crystal & space group & method & result \\
\hline
Zr3C2Bi & P63/mmc & r2SCAN meta-GGA & conventional cell volume 202.1 Å³; number of atoms in the cell 12 \\
Th4C5 & I-42d, #122 & r2SCAN meta-GGA & conventional cell volume 608.4 Å³; number of formula units Z 4; volume per atom 16.90 Å³ \\
Pb2SeTe & Pm, #6 & GFN1-xTB (tight binding) & conventional cell volume 339.3 Å³; number of formula units Z 3 \\
KNaH2SeS & Pm, #6 & PET-OMat-S+D3(BJ) (machine-learned potential) & unit cell volume 127.2 Å³; number of formula units Z 1 \\
Ca4Pt2FeNiN2 & I4/mmm, #139 & MACE-MPA-0 (machine-learned potential) & cell volume V (20 atoms) 351.2 Å³ \\
CsLuO2 & P63/mmc, #194 & r2SCAN meta-GGA & unit cell volume (8 atoms) 141.2 Å³; volume per atom 17.65 Å³ \\
Sc2GaSi2 & P4/mbm, #127 & r2SCAN+SOC & unit cell volume 173.1 Å³; number of atoms in the cell 10 \\
Hf2Ti2CrN5 & Imm2, #44 & GGA-PBEsol & unit cell volume (Z = 2) 201.8 Å³ \\
Sr3Cu4Tc2O9 & Cmme, #67 & r2SCAN+U & unit cell volume 1083 Å³; number of atoms in the cell 72; volume per atom 15.04 Å³ \\
stannite Cu2HgSnSe4 & I-42m & MACE-MPA-0 (machine-learned potential) & volume of the conventional unit cell 408.8 Å³; number of atoms in the cell 16 \\
1T-ZrS2 & - & GGA-PBE & volume of the unit cell (3 atoms) 79.56 Å³ \\
Au5CuNi3 & Fmm2, #42 & EAM (force field) & volume of the unit cell 524.8 Å³; number of formula units Z 4 \\
Ba2Pd2Bi & C2/c, #15 & r2SCAN+rVV10 & volume of the unit cell 562.2 Å³; number of formula units Z 4 \\
TaW4Ti3 & Cmmm & PW91 & volume of the unit cell (Z = 2) 264.1 Å³ \\
HfZr3GeO10 & R3m & GGA-PBEsol & volume of the unit cell (hexagonal axes, 45 atoms) 470.4 Å³ \\
In2Ga2AlSb5 & C2, #5 & PET-OMAD-S (machine-learned potential) & conventional cell volume 619.8 Å³; number of atoms in the cell 20 \\